[PET-OMAD-S (machine-learned potential)] CdMoN2 (P63mc): formation energy = -0.22 eV/atom
[r²SCAN] FrScF4 (Cmcm): volume = 20.2 Å³/atom
[B3LYP] Cu16Al16GeTe15S16 (P1): volume = 23.8 Å³/atom
[r²SCAN] Fe2Ni5Si (Pbam): magnetisation = 1.22 T, spin polarisation at Fermi level = -62 %
[HSE06+SOC] rocksalt ScSb, electron transport: Seebeck coefficient at 600 K (doping 1e+18 per cm³) = -11 μV/K, Seebeck coefficient at 600 K (doping 1e+19 per cm³) = -11 μV/K, Seebeck coefficient at 600 K (doping 1e+20 per cm³) = -11 μV/K, Seebeck coefficient at 600 K (doping 1e+21 per cm³) = -14 μV/K
[SevenNet-l3i5 (machine-learned potential)] IrPtNi2Si2 (P4mm): formation energy = -0.63 eV/atom
[r²SCAN] Be2SnSiP4 (I-4): elastic constant (C16) = 0.5 GPa
[r²SCAN+U+rVV10] CoSeO3·H2O (P21/c): electrons per atom (filled shells, Co 3d) = 7.2, band centre from the valence band top (filled shells, Co 3d) = -2.38 eV, electrons per atom (filled shells, H 1s) = 0.4, band centre from the valence band top (filled shells, H 1s) = -7.80 eV, electrons per atom (filled shells, Se 4p) = 2.1, band centre from the valence band top (filled shells, Se 4p) = -5.25 eV
[r²SCAN+rVV10] C6H3Br3N2 (Pca21): electrons per atom (filled shells, C 2p) = 2.6, band centre from the valence band top (filled shells, C 2p) = -5.01 eV, electrons per atom (filled shells, H 1s) = 0.6, band centre from the valence band top (filled shells, H 1s) = -6.94 eV, electrons per atom (filled shells, N 2p) = 3.3, band centre from the valence band top (filled shells, N 2p) = -5.03 eV
[r²SCAN] Hf6C5 (C2/m): plasma frequency = 3.74 eV, rms Fermi velocity = 5.88 ×10⁵ m/s, resistivity times mean free path = 21.5 ×10⁻¹⁶ Ω m², lowest plasma frequency = 3.15 eV, highest plasma frequency = 4.18 eV, resistivity times mean free path along best axis = 17.5 ×10⁻¹⁶ Ω m²
[r²SCAN-L] MgScPt (Pnma), neutral Sc on the Mg site, supercell of 24 atoms: density of states within about 0.4 eV of the Fermi level = 0.732 states/eV per atom
[r²SCAN] ScMn2B2 (I4/mmm): states at the Fermi level per eV per atom of its element (Sc 3d) = 0.28, states at the Fermi level per eV per atom of its element (Mn 3d) = 0.59, states at the Fermi level per eV per atom of its element (B 2p) = 0.17
[r²SCAN] Mn3As (Cmcm): energy of the cheapest swap of two unlike atoms = 2.47 eV
[HSE06+SOC] Ge3TeSe2 (P21/m): undoped Seebeck coefficient with scattering by density of states (300 K) = -616 μV/K, undoped Seebeck coefficient with scattering by density of states (600 K) = -287 μV/K, undoped Seebeck coefficient with scattering by density of states (900 K) = -158 μV/K
[GGA-PBEsol] Ni3SnN (Pm-3m), -3% (111) biaxial strain (remark: without LO-TO splitting): highest zone-center phonon = 528 cm-1
[r²SCAN+rVV10] P-3m1 SnSe2(0001) on C2/c BiO2(111): work of separation = 0.481 J/m², shortest distance across = 1.75 Å, interface dipole = -0.995 eV